Crystal; Symmetry; System; Theory; Remark; Result
LaYAu; P4/nmm; -; DFT (r2SCAN); -; "L* 80; CIELAB a* -2; b* 7; chroma (C*ab) 7"
CsBaAcCl6; P-31c; -; r2SCAN+rVV10; -; "calculated Eg (direct) 5.83 eV; calculated E_gap with SO coupling 5.81 eV"
LuScAsTe; R3m, No. 160; -; AM05; -; heat of formation -1.32 eV per atom
Cs3Eu4CdMo8O32; P1, No. 1; -; DFT (r2SCAN); the magnetic order is undecided; "maximum local magnetic moment 6.13 μB; μ_0M_s 0.37 T; magnitude of the spin polarization at the Fermi level 100 %; ferromagnetic stabilization energy relative to the lowest competing magnetic order 0.0 meV per magnetic atom"
Cu3(AsF6)F6; Im-3m; -; DFT (r2SCAN); -; K0 91 GPa
Zn5SbO7F; Cm, No. 8; -; r2SCAN+U, scaled to measurement; -; Mn²⁺ emission energy (r2SCAN+U) 2.53 eV
Pm(0001) [P6_3/mmc] on HfSi(110) [Pnma]; -; -; r2SCAN+rVV10; -; "work of interfacial separation 2.59 J/m2; minimum atom–atom distance between film and substrate 2.84 angstrom; contact potential Vc -0.40 eV"
(NH4)3Al2(PO4)3; C2/c, No. 15; -; hybrid DFT (HSE06); -; "calculated Eg (direct) 6.84 eV; calculated E_gap with SO coupling 6.84 eV"
Y2Rh4Pt2B; I4/mmm, No. 139; -; DFT (r2SCAN); -; "DOS at the Fermi level (SOC included) 0.83 per eV per atom; cohesive energy with SOC 5.96 eV per atom"
Ca2Pt3Ga4Ge; P-4m2, No. 115; -; DFT (r2SCAN); -; "bare intraband plasma frequency ħω_p 5.13 eV; minimum unscreened plasma energy over polarizations 2.98 eV; lowest plasmon frequency 14.00 eV; −ε1/ε2 at 633 nm 0.57; solar absorptance at zero transmittance 32 %; T_lum (film thickness 10 nm) 28 %"
FeNiP4; P2/m, No. 10; -; DFT (r2SCAN); -; "shear modulus 123 GPa; modulus of elasticity 295 GPa; Poisson's coefficient ν 0.20; theoretical density 4.98 g/cm³; bulk modulus under hydrostatic loading 155 GPa; universal elastic anisotropy index 1.2"
KSnSb; P63mc; temperature: 300; Boltzmann equation in r2SCAN+rVV10; -; "average lattice thermal conductivity at 300 K from the Boltzmann transport equation with r2SCAN 2.49 W m⁻¹ K⁻¹; lattice thermal conductivity along the least conductive direction at 300 K (BTE, r2SCAN) 1.65 W m⁻¹ K⁻¹; κL,max/κL,min at 300 K (r2SCAN, BTE) 1.77; average frequency-normalised phonon linewidth at 300 K (Boltzmann transport, r2SCAN) 2.18 %; coherence fraction κC/(κP + κC) at 300 K from r2SCAN BTE calculations 2.83 %"